DFT results

crystal; symmetry; case; functional; remark; result; experimental value
ordered In0.25Al0.75Sb; P-43m; -; GW (G₀W₀@r²SCAN); -; "theoretical direct gap Eg^dir 1.69 eV; QP renormalization factor Z_VBM 0.78; quasiparticle weight at the conduction band minimum 0.79; bandgap calculated with spin–orbit coupling (SOC) 1.46 eV; theoretical direct band gap with SOC 1.48 eV"; -
MnTaO4; I41md; -; r²SCAN+U; -; "mass density 7.39 g/cm3; formation energy ΔEcp relative to the most competing phases 11 meV/atom"; -
FeRh3Al2; P4/mmm; -1.5% uniaxial deformation along [100]; LDA; -; net spin moment 0.66 Bohr magnetons per atom; -
ZrFePt2; P4/mmm; -; r2SCAN; -; "plasma frequency ωp 4.12 eV; √⟨v_F²⟩ 5.24 ×10⁵ m/s; λ × ρ0 17.0 ×10⁻¹⁶ Ω m²; minimum plasma energy ħω_p 3.85 eV; maximum plasma energy ħω_p 4.60 eV; product of resistivity and electron mean free path along the most favourable axis 15.3 ×10⁻¹⁶ Ω m²"; -
chalcopyrite Ga0.5Al0.5P(001) surface; -; terminated by a half layer of P, with GaAl beneath; r2SCAN; -; surface formation energy 1.37 J/m^2; -
Y2AlCrO6; P21/c; -; r²SCAN+U; -; "magnetic ordering temperature in the mean-field approximation 3.5 K; paramagnetic Curie temperature θp 0.57 K"; -
rock-salt RaO; -; substitutional lanthanum impurity at the radium site (La_{Ra}), 1 in every 16 substituted; MS-B86bl; doubtful: it includes the strain energy of another functional's geometry; ΔE_sub -0.90 eV; -
Mg2TiTaN4; P2/m; -; r2SCAN; -; "minimum Ta–N interatomic distance 2.11 Å; minimum Ti–N interatomic distance 2.12 Å; minimum Mg–N interatomic distance 2.19 Å"; -
Cu3Ag3Zn2; Pm; -; r2SCAN; -; "ε2^inter(0.5 eV) 47; ε2^inter(0.75 eV) 21; ε2^inter(1 eV) 34; ε2^inter(1.25 eV) 19; ε2^inter(1.5 eV) 12; ε2^inter(2 eV) 5.0"; -
Np(OH)2Cl; P21/m; -; r²SCAN+U; -; largest magnetic moment from the spin density integrated over an atomic sphere 3.50 μ_B; -
molybdenite (MoS2); P63/mmc; selenium-vacancy pair (Se_{S}–Vac_{S}); HSE06; Se_S–v_S(-1) has its parts in two layers; "acceptor level (0/−) above Ev 0.78 eV; acceptor level (0/−) below Ec 0.66 eV"; -
W2TiMoSe8; Pmm2; +2.25% shear strain between [010] and [100]; GFN1-xTB (tight binding); doubtful: it relaxed to a cell whose proportions differ from the given one's by over 8%; softest optical mode frequency at q = 0 (negative if unstable) 15.29 cm⁻¹; -
Sc2SiS(010) surface; Cmcm; -; r²SCAN+rVV10; -; work function 3.29 eV; -
Ni5Ge3(100) grown on Ba2SnO4(001); -; -; r²SCAN+rVV10; this method failed a lab check: work of separation; ideal work of separation 1.07 J/m^2; -
Sc2Pd3Sn; P-3m1; -; r2SCAN; -; net spin moment 0.00 Bohr magnetons per atom; -
ordered KNa0.5Li0.5ZnTe2; C222; -; LDA; doubtful: it includes the strain energy of another functional's geometry; mixing energy relative to KLiZnTe2 and KNaZnTe2 in the I-4m2 structure -1.119 meV/atom; -
C11b WSi2; -; -; HSE06+D3; -; formation energy -0.53 eV/atom; formation enthalpy = -92 kJ/mol, or -0.318 eV/atom (MoSi2-type, C11b, 298 K)
SrGeTeO6(11-20) grown on monoclinic Al2O3(100); -; -; r²SCAN+rVV10 with HSE06 band edges; -; "VBM of the film relative to the substrate -0.77 eV; CBM of the film relative to the substrate -2.17 eV"; -
Y2MnCo2; Immm; -; r2SCAN; -; "per-atom electron population of the occupied Y(4d) states 2.2; barycentre of the filled part of the Y 4d band referenced to the Fermi energy -1.91 eV; per-atom electron population of the occupied Mn(3d) states 5.6; barycentre of the filled part of the Mn 3d band referenced to the Fermi energy -2.54 eV; per-atom electron population of the occupied Co(3d) states 7.9; barycentre of the filled part of the Co 3d band referenced to the Fermi energy -1.79 eV"; -
CaFe2SiP; -; (100)-oriented film, ~8 Å thick; PBEsol+DMFT; -; "largest persistent d-electron local moment in the paramagnet 1.480 μ_B; max. instantaneous d moment 2.065 μ_B; quasiparticle mass renormalisation 2.846"; -
GdY3(PO4)4; Cm; -; r2SCAN; -; "per-atom electron population of the occupied Gd(5d) states 1.2; barycentre of the filled part of the Gd 5d band referenced to the valence band edge Ev -3.34 eV; per-atom electron population of the occupied Gd(4f) states 7.1; barycentre of the filled part of the Gd 4f band referenced to the valence band edge Ev -1.93 eV; per-atom electron population of the occupied Y(4d) states 1.1; barycentre of the filled part of the Y 4d band referenced to the valence band edge Ev -3.32 eV"; -
HfZn12; I4/mmm; -; r2SCAN; -; formation energy -0.11 eV/atom; -
PtAu2(10-10) surface; P-3m1; d_slab = 12.2 Å; EAM (force field); -; surface formation energy 0.62 J/m^2; -
Y2Zn2TaN5; Cmc21; -; r2SCAN; -; net spin moment 0.00 Bohr magnetons per atom; -
Zr16Co4As17; P-3m1; -; r2SCAN; the magnetic order is undecided; net spin moment 0.00 Bohr magnetons per atom; -
Cu6In2BiSb; P-6m2; -; r2SCAN; -; volume 17.9 A^3/atom; -
crystalline Os3Ti on amorphous HfO2; -; -; r²SCAN with HSE06 band edges; "a learned potential made the glass; doubtful"; p-type Schottky barrier height 3.571 eV; -
ordered Cs0.5Li0.5BiSe2; Cmcm; -; r²SCAN+rVV10; -; barycentre of the filled part of the Se 4p band referenced to the valence band edge Ev -1.74 eV; -
TlAgHgCl5; C2/c; -; r²SCAN+rVV10; -; "Tl 6s PDOS at EF (states/eV/Tl atom) 0.026; Tl 6p PDOS at EF (states/eV/Tl atom) 0.004; Ag 4d PDOS at EF (states/eV/Ag atom) 0.24; Hg 5d PDOS at EF (states/eV/Hg atom) 0.023; Cl 3p PDOS at EF (states/eV/Cl atom) 0.12"; -
ZrGeSi; Cmcm; -; r2SCAN; -; ρλ along the worst axis 60.8 ×10⁻¹⁶ Ω m²; -
NbPt6In; P4/mmm; -; r2SCAN; -; "shear modulus 90.4 GPa; Young's modulus (Y) 241 GPa; Poisson's ratio ν 0.33; mass density 18 g/cm3; incompressibility K 238 GPa; universal anisotropy index A^U 0.18"; -
Sc4Mg3Rh; P4/mmm; -; r2SCAN; -; incompressibility K 54.1 GPa; -